{"formula": "YGaTe3", "sg": "Cmc2_1, #36", "xc": "r²SCAN+rVV10", "conventional cell volume [Å³]": 679.6, "number of atoms in the cell": 20}
{"formula": "MgCoCl3I", "sg": "P1", "xc": "PBEsol", "conventional cell volume [Å³]": 183.6, "number of formula units Z": 1}
{"formula": "Na3PdAs3", "sg": "Pnma, #62", "xc": "r2SCAN", "conventional cell volume (28 atoms) [Å³]": 643.7, "volume per atom [Å³]": 22.99}
{"formula": "Tl2HgCl3F", "sg": "Immm", "xc": "r²SCAN+rVV10", "conventional cell volume (Z = 2) [Å³]": 375.2}
{"formula": "Ca4Ru6O19", "sg": "I23, #197", "xc": "r2SCAN", "conventional cell volume [Å³]": 733.7, "number of formula units Z": 2}
{"formula": "BaAg2HfSe4", "sg": "I222, #23", "xc": "PBEsol", "conventional cell volume [Å³]": 430.4, "number of atoms in the cell": 16}
{"formula": "Na2BaS2", "sg": "P-3m1, #164", "xc": "r²SCAN+rVV10", "conventional cell volume (Z = 1) [Å³]": 133.3, "volume per atom [Å³]": 26.66}
{"formula": "Sb2Se3", "sg": "C2/m, #12", "xc": "PET-OMat-S+D3(BJ) (machine-learned potential)", "conventional cell volume (Z = 4) [Å³]": 534.8, "volume per atom [Å³]": 26.74}
{"formula": "Ba2Sr4Hf3O10S2", "sg": "I4/mmm", "xc": "r2SCAN", "conventional cell volume (Z = 2) [Å³]": 720.7}
{"formula": "Ga3Al2As4Sb", "sg": "Cm", "xc": "PET-OMat-S (machine-learned potential)", "conventional cell volume [Å³]": 497.2, "number of atoms in the cell": 20}
{"formula": "LiMgIr4Sn4", "sg": "Pmm2, #25", "xc": "PBEsol", "conventional cell volume [Å³]": 182.7, "number of formula units Z": 1}
{"formula": "LiMnNi4O8", "sg": "I-4m2, #119", "xc": "PBE+U", "conventional cell volume [Å³]": 285.0, "number of atoms in the cell": 28}
{"formula": "D022 TiAl3", "xc": "PET-OMAD-S (machine-learned potential)", "conventional cell volume [Å³]": 124.8, "number of formula units Z": 2}
{"formula": "NbSe2Cl2", "sg": "C2/m, #12", "xc": "r²SCAN+D4", "conventional cell volume [Å³]": 476.2, "number of atoms in the cell": 20}
{"formula": "LiAgGa2Te4", "sg": "I-4, #82", "xc": "r2SCAN", "conventional cell volume [Å³]": 485.1, "number of formula units Z": 2}
{"formula": "CaTe", "sg": "Pm-3m, #221", "xc": "r²SCAN50", "conventional cell volume [Å³]": 59.78, "number of formula units Z": 1, "volume per atom [Å³]": 29.89}